Computed values

K2O4Ru (Pnma, no. 62) by DFT (r2SCAN) => energy above the ground-state hull 33 meV per atom, cohesive energy 4.24 eV per atom, density 3.22 g/cc
B3O6Y (Ibam, no. 72) by DFT (r2SCAN) => Pugh's ratio B/G 2.49, speed of longitudinal sound waves 7.97 km s⁻¹, shear sound velocity 4.08 km s⁻¹, mean acoustic wave velocity 4.57 km s⁻¹, T_D 636 K, κ_ph,min 2.0 W/mK
P2S6Zn2 (C2/m, no. 12), hole carriers by r2SCAN with spin–orbit coupling => S (300 K, doping 1e+18 cm⁻³) 566 μV K⁻¹, S (300 K, doping 1e+19 cm⁻³) 369 μV K⁻¹, S (300 K, doping 1e+20 cm⁻³) 186 μV K⁻¹, S (300 K, doping 1e+21 cm⁻³) 54 μV K⁻¹
amorphous Ge58Si42 oxide by r2SCAN+rVV10 (remark: a learned potential made the glass) => Cahill-Pohl lower limit to the thermal conductivity at 300 K 0.81 W/mK, high-T Cahill-Watson-Pohl minimum thermal conductivity 0.87 W/mK, compressional wave velocity 4.42 km s⁻¹, shear wave velocity 2.67 km s⁻¹